Calculated properties

When BaMn$_{2}$As$_{2}$ (No. 139) (gap: G0W0, wavelength: 365, period: 100, width: 30, height: 150) is calculated with r²SCAN with the gap of VASP's G0W0@r²SCAN, with independent particles, the film refractive index at 365 nm is 2.82 and the 365 nm k value of the film is 2.08.
When Sr$_{4}$Fe$_{4}$O$_{11}$ (No. 65) (gap: own, wavelength: 365, period: 100, width: 30, height: 150) is calculated with r²SCAN, with independent particles, the film refractive index at 365 nm is 2.30 and the 365 nm k value of the film is 1.83.